{"compound": "amorphous aluminum tin zinc oxide (Al0.39Sn0.32Zn0.29O1.515)", "method": "r²SCAN+rVV10", "remark": "a learned potential made the glass", "constant-volume specific heat (harmonic approximation, 500 K) [J g⁻¹ K⁻¹]": 0.598, "constant-volume specific heat (harmonic approximation, 600 K) [J g⁻¹ K⁻¹]": 0.622}
{"compound": "sodium gallium telluride NaGaTe2", "space_group": "I4/mcm", "method": "r²SCAN+rVV10 and r²SCAN", "vibrational frequency with the highest IR intensity [cm-1]": 182, "band strength A of the most intense IR absorption [km/mol]": 300, "total infrared absorption intensity [km/mol]": 814, "highest infrared-active longitudinal optical mode frequency [cm-1]": 218}
{"compound": "strontium chromite", "space_group": "P4/mbm", "method": "r²SCAN+U shifted to the HSE06 gap", "n(E ⊥ c) at 589 nm": 2.97, "refractive index n_c at 589 nm": 3.29}
{"compound": "Fe14AlSn", "space_group": "Cmmm", "method": "GGA-PBEsol", "lattice constant a [Å]": 5.817, "b-axis lattice constant [Å]": 7.989, "cell length c [Å]": 7.970, "crystal density [g/cm³]": 8.317, "mean nearest-neighbor separation [Å]": 2.425, "min. Al–1NN distance [Å]": 2.471}
{"compound": "FeSiP3O11", "space_group": "R-3c", "system": "for T = 600 K", "method": "r²SCAN+U", "κ_L ∥ a (within one 100 nm grain) [W/mK]": 2.0, "lattice thermal conductivity κ_L of an individual 100 nm crystallite along the b axis [W/mK]": 2.0, "lattice contribution to the thermal conductivity along c within one grain of size 100 nm [W/mK]": 2.2}
{"compound": "barium zinc arsenide Ba2ZnAs2", "space_group": "Ibam", "system": "(110) facet, terminated by Ba over As, from the bulk band edges", "method": "r²SCAN+rVV10", "surface ionisation energy [eV]": 2.44}
{"compound": "barium calcium tin telluride Ba2CaSnTe4", "space_group": "P2/m", "method": "HSE", "calculated electronic band gap [eV]": 2.04}
{"compound": "lanthanum tantalate", "space_group": "I4_1/a", "system": "biaxially strained by +1.2% in the (001) plane", "method": "r²SCAN", "frequency of the lowest Γ-point optical mode (negative values denote imaginary frequencies) [cm-1]": 72.97}
{"compound": "manganese iron arsenide MnFeAs4", "space_group": "P2/m", "method": "r²SCAN", "mean net atomic charge of Mn from Bader analysis [e]": 0.79, "mean net atomic charge of Fe from Bader analysis [e]": 0.38, "mean net atomic charge of As from Bader analysis [e]": -0.29}
{"compound": "Y6Ru5Cu", "space_group": "Cmmm", "method": "r²SCAN", "elastic constant C44 [GPa]": 38.9, "elastic constant C55 [GPa]": 38.8, "elastic constant C66 [GPa]": 56.8}
{"compound": "Zn9Mn3P8O32", "space_group": "P-1", "method": "r²SCAN+U", "number of 3d electrons per zinc atom in filled states": 9.9, "Zn 3d-band center vs. VBM (occupied states) [eV]": -5.21, "number of 3d electrons per manganese atom in filled states": 5.2, "Mn 3d-band center vs. VBM (occupied states) [eV]": -2.01, "number of 3p electrons per phosphorus atom in filled states": 1.0, "P 3p-band center vs. VBM (occupied states) [eV]": -6.33}
{"compound": "Tl3Nd2NpS6", "space_group": "C2/m", "method": "r²SCAN+rVV10", "electron effective mass m_n* (density of states) [mₑ]": 3.2, "effective conduction band density of states (300 K) [cm^-3]": 1.4e+20, "energy difference from the first conduction band to the next with the same spin [eV]": 0.03, "hole effective mass [mₑ]": 6.5, "hole DOS effective mass [mₑ]": 5.6, "valence band effective density of states N_v at 300 K [cm^-3]": 3.3e+20}
{"compound": "GeO2(10-11) [P3_121]/SrV2O6(001) [Pnma] stack", "method": "r²SCAN+rVV10", "shortest film–substrate distance [Å]": 1.77}
{"compound": "rubidium zinc neptunium chloride RbZn2NpCl8", "space_group": "R-3", "method": "r²SCAN+U", "μ_0M [T]": 0.14}
{"compound": "CaCuSn intermetallic", "space_group": "P4/nmm", "system": "Ni replacing Cu, 1 out of 8", "method": "HSE", "N(E) within ~0.4 eV of E_F [states/eV per atom]": 0.412}
{"compound": "ZrRb2TeS2", "space_group": "Cmcm", "method": "r²SCAN+rVV10", "calculated electronic band gap [eV]": 1.51}